When MoTi8 in I4/mmm is calculated with DFT-PBEsol, the V/N is 16.4 Å³/atom. When SrPdIn2Ge in I4mm is calculated with DFT-r2SCAN, the average Bader volume of Sr is 19.8 Å3, the average Bader volume of Pd is 24.9 Å3, the average Bader volume of In is 23.2 Å3 and the average Bader volume of Ge is 26.9 Å3.